Calculated properties

Task: estimate the DFT-r2SCAN result for rhombohedral CrSnSe2 (space group R-3m).
Answer: chromium 3d occupation number per atom 4.8, normalized first moment of the occupied Cr 3d projected density of states about E_F -2.19 eV, tin 5s occupation number per atom 1.8, normalized first moment of the occupied Sn 5s projected density of states about E_F -6.42 eV, tin 5p occupation number per atom 2.0 and selenium 4p occupation number per atom 4.6

Task: estimate the DFT-r2SCAN result for rhombohedral Cr2ZnN (space group R3m).
Answer: chromium 3d occupation number per atom 4.9, normalized first moment of the occupied Cr 3d projected density of states about E_F -2.51 eV, zinc 3d occupation number per atom 10, normalized first moment of the occupied Zn 3d projected density of states about E_F -7.24 eV, nitrogen 2p occupation number per atom 4.2 and normalized first moment of the occupied N 2p projected density of states about E_F -5.79 eV

Q: What does DFT-r2SCAN give for orthorhombic LaFe5Al7 (space group Imm2)?
A: The aluminum 3p occupation number per atom is 2.3 and the normalized first moment of the occupied Al 3p projected density of states about E_F is -3.60 eV.

Task: estimate the DFT-r2SCAN result for monoclinic La2YbNbO6 (space group P21/c).
Answer: ytterbium 4f occupation number per atom 13.6, Yb 4f-band center vs. VBM (occupied states) -0.30 eV, niobium 4d occupation number per atom 2.8, Nb 4d-band center vs. VBM (occupied states) -5.26 eV, oxygen 2p occupation number per atom 4.8 and O 2p-band center vs. VBM (occupied states) -5.68 eV